First-principles data

At the r²SCAN level, alpha-ditantalum carbide (P-3m1, trigonal) shows a spectral width of the hyperbolic region of 0.00 eV, a chroma √(a*² + b*²) of 3, a CIELAB lightness of 75.7, an a* of 0.00, a colour coordinate b* of 3 and a lowest plasma energy E_p over electric-field directions of 3.72 eV. At the r²SCAN+rVV10 level, ScNi (Pm-3m, cubic) shows a spectral width of the hyperbolic region of 0.00 eV, a chroma √(a*² + b*²) of 8, a CIELAB lightness of 64, an a* of 7, a colour coordinate b* of -3 and a lowest plasma energy E_p over electric-field directions of 6.63 eV. According to r²SCAN+rVV10, AgCu2SbTe4 (I-42m) has a spectral width of the hyperbolic region of 0.00 eV, a chroma √(a*² + b*²) of 7, a CIELAB lightness of 70, an a* of -2, a colour coordinate b* of 7 and a solar absorptance of a flat surface of 62 %. At the r²SCAN level, BaAl3Si (I4mm, tetragonal) shows a spectral width of the hyperbolic region of 0.00 eV, a chroma √(a*² + b*²) of 3, a CIELAB lightness of 81, an a* of 0.00, a colour coordinate b* of -3 and a lowest plasma energy E_p over electric-field directions of 2.68 eV.